Q: What does r2SCANh give for Zn2SiS4 (I-42m)?
A: The magnetic moment is 0.00 μ_B/atom.

Q: What does r2SCAN+rVV10 give for Cu2BeSiTe4 (I-4)?
A: The magnetic moment is 0.00 μ_B/atom.

Q: What does r²SCAN give for layered perovskite Sr2VO4 (remark: the magnetic order is undecided)?
A: The magnetic moment is 0.14 μ_B/atom.

Task: estimate the r2SCAN+rVV10 result for the potassium silver arsenide KAg4As2 (R-3m).
Answer: magnetic moment 0.00 μ_B/atom